Computed values

Crystal; Symmetry; Functional; Result
NaCu2SbCl6; R-3; r2SCAN+rVV10; "mean Bader effective charge Q_B of Na 0.88 e; mean Bader effective charge Q_B of Cu 0.67 e; mean Bader effective charge Q_B of Sb 1.67 e; mean Bader effective charge Q_B of Cl -0.65 e"
Zr4AuGa3 intermetallic; #25; r²SCAN; "mean Bader effective charge Q_B of Zr 1.45 e; mean Bader effective charge Q_B of Au -1.96 e; mean Bader effective charge Q_B of Ga -1.28 e"
BiAlTeO6; P312; r²SCAN; "mean Bader effective charge Q_B of Bi 2.13 e; mean Bader effective charge Q_B of Al 2.59 e; mean Bader effective charge Q_B of Te 3.44 e; mean Bader effective charge Q_B of O -1.36 e"
Zr3Cu4Al2 intermetallic; #12; r²SCAN; "mean Bader effective charge Q_B of Zr 1.45 e; mean Bader effective charge Q_B of Cu -1.37 e; mean Bader effective charge Q_B of Al 0.55 e"
Cs3Tl3PbBr8; R-3m; r2SCAN+rVV10; "mean Bader effective charge Q_B of Cs 0.84 e; mean Bader effective charge Q_B of Tl 0.69 e; mean Bader effective charge Q_B of Pb 1.20 e; mean Bader effective charge Q_B of Br -0.72 e"
La2Ni2Zn3Al intermetallic; #8; r²SCAN; "mean Bader effective charge Q_B of La 1.28 e; mean Bader effective charge Q_B of Ni -1.16 e; mean Bader effective charge Q_B of Zn -0.33 e; mean Bader effective charge Q_B of Al 0.75 e"
zirconium oxide Zr2O; #164; r²SCAN; "mean Bader effective charge Q_B of Zr 0.75 e; mean Bader effective charge Q_B of O -1.51 e"
Sc2AgZn intermetallic; #225; r²SCAN; "mean Bader effective charge Q_B of Sc 1.51 e; mean Bader effective charge Q_B of Ag -1.68 e; mean Bader effective charge Q_B of Zn -1.34 e"
Sr8Rh5; Pm-3m; r²SCAN; "mean Bader effective charge Q_B of Sr 1.17 e; mean Bader effective charge Q_B of Rh -1.88 e"
Mo2Fe5SiB2; #127; r²SCAN; "mean Bader effective charge Q_B of Mo 0.72 e; mean Bader effective charge Q_B of Fe -0.06 e; mean Bader effective charge Q_B of Si 0.15 e; mean Bader effective charge Q_B of B -0.64 e"
NbAsSe3; #62; r2SCAN+rVV10; "mean Bader effective charge Q_B of Nb 1.33 e; mean Bader effective charge Q_B of As 0.55 e; mean Bader effective charge Q_B of Se -0.62 e"
NiGa2TeO6; #15; r2SCAN+U; "mean Bader effective charge Q_B of Ni 1.36 e; mean Bader effective charge Q_B of Ga 1.95 e; mean Bader effective charge Q_B of Te 2.43 e; mean Bader effective charge Q_B of O -1.28 e"
Eu2(AsO4)(CO3); #2; r²SCAN; "mean Bader effective charge Q_B of Eu 1.98 e; mean Bader effective charge Q_B of C 2.37 e; mean Bader effective charge Q_B of As 2.81 e; mean Bader effective charge Q_B of O -1.31 e"
uranium tantalum boride UTaB4; #191; r²SCAN; "mean Bader effective charge Q_B of U 1.17 e; mean Bader effective charge Q_B of Ta 1.59 e; mean Bader effective charge Q_B of B -0.69 e"
Hf4Co2In5 intermetallic; #10; r²SCAN; "mean Bader effective charge Q_B of Hf 1.32 e; mean Bader effective charge Q_B of Co -1.37 e; mean Bader effective charge Q_B of In -0.50 e"
In13Sn3 intermetallic; #38; r²SCAN; "mean Bader effective charge Q_B of In 0.03 e; mean Bader effective charge Q_B of Sn -0.15 e"
C24H22Br6N4O2Pt; P-1; r2SCAN+rVV10; "mean Bader effective charge Q_B of N -1.34 e; mean Bader effective charge Q_B of H 0.24 e; mean Bader effective charge Q_B of Pt 0.70 e; mean Bader effective charge Q_B of C 0.17 e; mean Bader effective charge Q_B of O -1.23 e; mean Bader effective charge Q_B of Br -0.38 e"
VCo3In2; P4/mmm; r²SCAN; "mean Bader effective charge Q_B of V 1.01 e; mean Bader effective charge Q_B of Co -0.50 e; mean Bader effective charge Q_B of In 0.24 e"
Cs3H2I3; #2; r2SCAN+rVV10; "mean Bader effective charge Q_B of Cs 0.82 e; mean Bader effective charge Q_B of H -0.03 e; mean Bader effective charge Q_B of I -0.80 e"
LaAuSn intermetallic; #216; r²SCAN; "mean Bader effective charge Q_B of La 1.59 e; mean Bader effective charge Q_B of Au -1.29 e; mean Bader effective charge Q_B of Sn -0.31 e"
MoO2Cl2; #25; r2SCAN+rVV10; "mean Bader effective charge Q_B of Mo 2.67 e; mean Bader effective charge Q_B of O -0.93 e; mean Bader effective charge Q_B of Cl -0.41 e"
potassium strontium vanadium selenide KSrVSe4; #11; r2SCAN+rVV10; "mean Bader effective charge Q_B of K 0.83 e; mean Bader effective charge Q_B of Sr 1.52 e; mean Bader effective charge Q_B of V 1.42 e; mean Bader effective charge Q_B of Se -0.95 e"
CsGeBrF2; #11; r2SCAN+rVV10; "mean Bader effective charge Q_B of Cs 0.90 e; mean Bader effective charge Q_B of Ge 1.32 e; mean Bader effective charge Q_B of Br -0.65 e; mean Bader effective charge Q_B of F -0.78 e"
yttrium iron antimonide YFeSb2; #129; r²SCAN; "mean Bader effective charge Q_B of Y 1.66 e; mean Bader effective charge Q_B of Fe 0.24 e; mean Bader effective charge Q_B of Sb -0.95 e"
palladium platinum indium telluride PdPt3In2Te6; #164; r2SCAN+rVV10; "mean Bader effective charge Q_B of Pd -0.13 e; mean Bader effective charge Q_B of Pt -0.63 e; mean Bader effective charge Q_B of In 0.73 e; mean Bader effective charge Q_B of Te 0.09 e"
YNiSn3; Pbcm; r²SCAN; "mean Bader effective charge Q_B of Y 1.57 e; mean Bader effective charge Q_B of Ni -0.53 e; mean Bader effective charge Q_B of Sn -0.35 e"
Ba9Pt2Au4; P-3c1; r²SCAN; "mean Bader effective charge Q_B of Ba 1.07 e; mean Bader effective charge Q_B of Pt -1.82 e; mean Bader effective charge Q_B of Au -1.49 e"
rubidium gadolinium zinc selenide RbGdZnSe3; #63; r2SCAN+rVV10; "mean Bader effective charge Q_B of Rb 0.82 e; mean Bader effective charge Q_B of Gd 1.86 e; mean Bader effective charge Q_B of Zn 0.72 e; mean Bader effective charge Q_B of Se -1.13 e"
Mn3CoAsP3; #6; r²SCAN; "mean Bader effective charge Q_B of Mn 0.73 e; mean Bader effective charge Q_B of Co 0.20 e; mean Bader effective charge Q_B of As -0.43 e; mean Bader effective charge Q_B of P -0.65 e"
C10H10BiBr5N2; #2; r2SCAN+rVV10; "mean Bader effective charge Q_B of N -1.35 e; mean Bader effective charge Q_B of H 0.22 e; mean Bader effective charge Q_B of Bi 1.52 e; mean Bader effective charge Q_B of C 0.21 e; mean Bader effective charge Q_B of Br -0.62 e"
Sr3Pt3Cu intermetallic; #12; r²SCAN; "mean Bader effective charge Q_B of Sr 1.37 e; mean Bader effective charge Q_B of Pt -1.32 e; mean Bader effective charge Q_B of Cu -0.15 e"
beryllium vanadium oxide BeV2O6; #15; r²SCAN; "mean Bader effective charge Q_B of Be 1.77 e; mean Bader effective charge Q_B of V 2.31 e; mean Bader effective charge Q_B of O -1.07 e"